Calculated properties

Task: estimate the HSE06 result for MoWO6 [Cmm2, #35].
Answer: cell volume V 445.8 Å³ and number of formula units Z 4

Task: estimate the r2SCAN+rVV10 result for BaEuMnS3 [Cmcm, #63].
Answer: unit-cell volume 612.5 Å³, number of atoms in the cell 24 and volume per atom 25.52 Å³

Q: What does r²SCAN give for NaPdIn2Pb2 [Cmcm, #63]?
A: The cell volume (Z = 4) is 613.2 Å³.

Task: estimate the LDA result for half-Heusler TiIrAs.
Answer: conventional cell volume 198.3 Å³, number of formula units Z 4 and volume per atom 16.53 Å³

Q: What does r²SCAN give for BaY2NiO5 [Immm]?
A: The cell volume V (Z = 2) is 245.2 Å³.

Q: What does GFN1-xTB (tight binding) give for ordered MoS1.5Se0.5 [P-6m2, #187] (remark: doubtful: it relaxed to a cell whose proportions differ from the given one's by over 8%)?
A: The volume of the conventional unit cell is 221.6 Å³ and the number of atoms in the cell is 12.

Q: What does PBEsol give for In2GaAlP4 [Amm2, #38]?
A: The unit cell volume is 363.1 Å³, the number of formula units Z is 2 and the volume per atom is 22.69 Å³.

Task: estimate the LDA result for ordered Zr0.25Ti0.25Hf0.5O2 [Immm, #71].
Answer: cell volume (24 atoms) 281.1 Å³